Hf2ZrRuN4 (Pmmm)
functional: DFT-PBEsol
calculated energy band gap: 0.0 eV

Sc2InN3 (I-4m2), same cell size and shape as InGa2N3
functional: DFT-PBE
calculated energy band gap: 2.1 eV